DFT results

r2SCAN+U gives CoF6Rb2 [Fm-3m, #225] a volume of the unit cell of 597.6 Å³, a number of atoms in the cell of 36 and a volume per atom of 16.60 Å³. revTPSS gives CrO2Pd delafossite a volume of the unit cell (hexagonal axes, 12 atoms) of 132.4 Å³ and a volume per atom of 11.03 Å³. SevenNet-0 (machine-learned potential) gives C2InSZr4 [P-6m2, #187] a volume of the unit cell of 137.1 Å³ and a number of formula units Z of 1. SCAN predicts that cubic NTa has a volume of the unit cell (8 atoms) of 84.17 Å³. PET-OMAD-S (machine-learned potential) predicts that C4Ta3Ti [Pm-3m, #221] has a volume of the unit cell of 85.56 Å³ and a number of formula units Z of 1. PBE+U gives Co12Gd2P7 [P-6, #174] a volume of the unit cell of 254.1 Å³ and a number of atoms in the cell of 21. BEEF-vdW predicts that Ag4NiZn3 [P4/mmm] has a volume of the unit cell of 129.4 Å³, a number of formula units Z of 1 and a volume per atom of 16.18 Å³. PET-OMat-S (machine-learned potential) gives MoN4Zn3 [I-42m, #121] a volume of the unit cell of 198.9 Å³ and a number of atoms in the cell of 16.